Simulation summary

- Ti-Pd compound Ti2Pd3 [Cmcm, No. 63]: r²SCAN volume of the conventional unit cell 308.2 Å³, number of atoms in the cell 20
- GaPSeS3 [P1]: r2SCAN+rVV10 volume of the conventional unit cell (Z = 1) 138.1 Å³, volume per atom 23.02 Å³
- Ga2SeTe2 [Cm, No. 8]: GGA-PBEsol volume of the conventional unit cell 288.7 Å³, number of atoms in the cell 10, volume per atom 28.87 Å³
- V2TiMoO8 [Cmmm]: GGA-PBE volume of the conventional unit cell 253.7 Å³, number of formula units Z 2, volume per atom 10.57 Å³
- Cd5SSe2Te2 [R3m, No. 160]: GGA-PBE volume of the conventional unit cell (hexagonal axes) 945.6 Å³, number of formula units Z 3
- filled skutterudite Fe4ThP12: r²SCAN volume of the conventional unit cell 471.2 Å³, number of atoms in the cell 34
- Al2Si2S5O [Cm, No. 8]: HSE volume of the conventional unit cell (20 atoms) 350.0 Å³
- SrPbTi2O6 (strontium lead titanium oxide) [Fm-3m, No. 225]: GGA-PBEsol volume of the conventional unit cell (Z = 4) 477.1 Å³
- LaAlSi [I41md]: GGA-PBE volume of the conventional unit cell 276.0 Å³, number of formula units Z 4, volume per atom 23.00 Å³
- Sb2AsS2 [C2/m, No. 12]: r2SCAN+D3(BJ) volume of the conventional unit cell 487.0 Å³, number of formula units Z 4, volume per atom 24.35 Å³
- ordered Sn0.25Si0.75 [P3m1, No. 156]: GGA-PBEsol volume of the conventional unit cell 92.91 Å³, number of atoms in the cell 4
- Sr2DyRuO6 (strontium dysprosium ruthenium oxide) [C2/m, No. 12]: r2SCAN+rVV10 volume of the conventional unit cell 271.8 Å³, number of formula units Z 2
- InGaTe2 (indium gallium telluride) [I4/mcm, No. 140]: GGA-PBEsol volume of the conventional unit cell 456.0 Å³, number of formula units Z 4
- Rb2ScSbTe4 [P2/m]: mBEEF volume of the conventional unit cell 291.8 Å³, number of formula units Z 1
- ZrNi2Si2 (zirconium nickel silicide) [I4/mmm, No. 139]: WC volume of the conventional unit cell 135.1 Å³, number of formula units Z 2, volume per atom 13.51 Å³
- Mg5SnO6 [Cm]: SevenNet-0 (machine-learned potential) volume of the conventional unit cell 322.5 Å³, number of formula units Z 2
- Hf3TaPd2Si4 (hafnium tantalum palladium silicide) [Cm, No. 8]: r²SCAN volume of the conventional unit cell 321.4 Å³, number of atoms in the cell 20
- Ru-Au-Ga compound Ru5AuGa6 [Immm, No. 71]: r²SCAN volume of the conventional unit cell 331.9 Å³, number of atoms in the cell 24, volume per atom 13.83 Å³
- Cd4S3Se [R3m, No. 160]: r2SCAN+rVV10 volume of the conventional unit cell (hexagonal axes) 620.0 Å³, number of formula units Z 3
- FeB-type LaSi: MACE-MPA-0 (machine-learned potential) volume of the conventional unit cell 201.4 Å³, number of atoms in the cell 8
- Hf5Ni4Rh2As6 [P1]: r²SCAN volume of the conventional unit cell (Z = 1) 301.2 Å³
- Li2MgTl [F-43m]: GGA-PBE volume of the conventional unit cell 322.1 Å³, number of atoms in the cell 16
- Pd4Sb4Te3Se [R3, No. 146]: r²SCAN volume of the conventional unit cell (hexagonal axes, 36 atoms) 847.0 Å³
- Hg5S4Se [I4/mmm]: r2SCAN+rVV10 volume of the conventional unit cell 423.9 Å³, number of formula units Z 2